DFT results

V3O (space group C2/m) was studied in PBEsol, where its magnetization M equals 0.00 μB per atom.